Crystal & Space group & System & Functional & Remark & Result \\
\hline
Sn$_2$Zr$_2$Hf$_3$ & C2/m & - & r²SCAN & - & L* (CIELAB colour) 77; colour parameter a* 1; CIELAB b* (+ yellow, − blue) 3; CIE 1976 a,b chroma 3 \\
W$_2$Ta$_2$O$_{11}$ & R$\bar{3}$m & - & r2SCAN+rVV10 & - & cell volume per atom 15.3 Å^3/atom \\
Ni9Ga2Sn & P4/mmm & - & r²SCAN & - & elastic stiffness constant C$_{11}$ 275 GPa; elastic stiffness constant C$_{12}$ 153 GPa; elastic stiffness constant C$_{13}$ 161 GPa; elastic stiffness constant C$_{33}$ 263 GPa; elastic stiffness constant C$_{44}$ 123 GPa; elastic stiffness constant C$_{66}$ 122 GPa \\
YGdS$_3$ & Pnma & - & r2SCAN shifted to the HSE06 gap & - & long-wavelength refractive index 2.65; high-frequency dielectric constant ε$_∞$ 7.02; real refractive index (589 nm) 2.89; Δn(λ → ∞) 0.037; optical birefringence at 589 nm 0.056; direct absorption onset at α = 1 μm⁻¹ 2.07 eV \\
CuPtLa$_2$ & Amm2 & - & HSE06 & - & lowest optical phonon frequency at Γ (imaginary shown as negative) 69.71 cm^-1 \\
BiSr$_3$N & Pm$\bar{3}$m & native strontium interstitial, in the growth that favours it most & r2SCAN+rVV10 with HSE06 band edges & further charges may be stable & defect formation enthalpy with the Fermi energy at midgap 2.69 eV \\
In$_8$Mg$_3$Ca$_3$ & Immm & - & r²SCAN & - & interband ε$_2$ at 0.5 eV 58; interband ε$_2$ at 0.75 eV 37; interband ε$_2$ at 1 eV 35; interband ε$_2$ at 1.25 eV 40; interband ε$_2$ at 1.5 eV 32; interband ε$_2$ at 2 eV 32 \\
AgCuC$_4$N$_6$ & Amm2 & - & PBEsol & - & electron effective mass m* 0.38 mₑ \\